With PBE, we obtain for BiCuSeO (P4/nmm) a volume of the conventional unit cell (Z = 2) of 142.3 Å³.
Calculations on Ba$_{3}$As$_{2}$O$_{8}$ (R$\bar{3}$m) with r2SCAN yield a volume of the conventional unit cell (hexagonal axes, Z = 3) of 617.9 Å³.
Calculations on LaPd$_{2}$BiSb (P4/nmm) with r2SCAN yield a volume of the conventional unit cell (Z = 2) of 239.3 Å³.
Calculations on CdB$_{2}$Te$_{4}$ (I422) with PBEsol yield a volume of the conventional unit cell (Z = 2) of 343.0 Å³.
Calculations on body-centered cubic molybdenum with PBE yield a volume of the conventional unit cell of 31.63 Å³ and a number of atoms in the cell of 2.
Calculations on Sr$_{21}$Co$_{14}$O$_{43}$ (P$\bar{1}$) with r²SCAN+U yield a volume of the conventional unit cell (Z = 1) of 1054 Å³.
With MACE-MPA-0+D3(BJ) (machine-learned potential), we obtain for LuInTe$_{3}$ (Cmc2$_{1}$) a volume of the conventional unit cell of 681.3 Å³ and a number of atoms in the cell of 20.
Calculations on TiTaSiGe (Pmmm) with PET-OMat-S (machine-learned potential) yield a volume of the conventional unit cell (8 atoms) of 128.8 Å³ and a volume per atom of 16.10 Å³.
Calculations on Ti$_{2}$NbN$_{3}$ (I4/mmm) with PET-OMAD-S (machine-learned potential) yield a volume of the conventional unit cell (12 atoms) of 116.9 Å³.
With SevenNet-l3i5 (machine-learned potential), we obtain for Hf$_{2}$Ti$_{3}$Mo$_{3}$N$_{8}$ (Pm) a volume of the conventional unit cell of 172.6 Å³ and a number of formula units Z of 1.
Calculations on phosphorus oxynitride (PON) (P3$_{2}$) with r2SCAN yield a volume of the conventional unit cell of 100.5 Å³ and a number of formula units Z of 3.
Calculations on Hf3ZrO8 (Amm2) with PBEsol yield a volume of the conventional unit cell of 263.7 Å³ and a number of formula units Z of 2.
With r2SCAN, we obtain for KPt$_{4}$Ga$_{2}$ (I4/mcm) a volume of the conventional unit cell of 517.2 Å³ and a number of atoms in the cell of 28.
Calculations on VMnIrNi (Pmmm) with PET-OMat-S (machine-learned potential) yield a volume of the conventional unit cell of 50.04 Å³ and a number of formula units Z of 1.
Calculations on Sc2RuPd (Fm-3m) with PET-OMat-S (machine-learned potential) yield a volume of the conventional unit cell (16 atoms) of 276.0 Å³ and a volume per atom of 17.25 Å³.
Calculations on Nb$_{3}$AuB$_{4}$ (P$\bar{6}$m2) with r2SCAN yield a volume of the conventional unit cell of 92.24 Å³ and a number of formula units Z of 1.
Calculations on Sr$_{3}$CdO$_{4}$ (Pm$\bar{3}$m) with optB88-vdW yield a volume of the conventional unit cell (8 atoms) of 131.6 Å³.
Calculations on Rh₁₃Fe₂Ce (#166) with r2SCAN yield a volume of the conventional unit cell (hexagonal axes, Z = 3) of 687.4 Å³ and a volume per atom of 14.32 Å³.
Calculations on Cu3MnO4 (Cmmm) with r2SCAN yield a volume of the conventional unit cell (16 atoms) of 159.7 Å³ and a volume per atom of 9.983 Å³.
With r2SCAN, we obtain for Sr2ScTaO6 (Fm-3m) a volume of the conventional unit cell of 530.0 Å³ and a number of atoms in the cell of 40.
Calculations on BaCdNH (P6$_{3}$mc) with PBEsol yield a volume of the conventional unit cell of 146.8 Å³ and a number of formula units Z of 2.
With rVV10, we obtain for C$_{16}$H$_{10}$CdN$_{4}$O$_{2}$ (P$\bar{1}$) a volume of the conventional unit cell (33 atoms) of 334.2 Å³.
With LDA, we obtain for WC-type hafnium mononitride a volume of the conventional unit cell (Z = 1) of 22.87 Å³ and a volume per atom of 11.44 Å³.
Calculations on Re₂SSe₃ (No. 156) with PBE+D3(BJ) yield a volume of the conventional unit cell of 109.7 Å³ and a number of atoms in the cell of 6.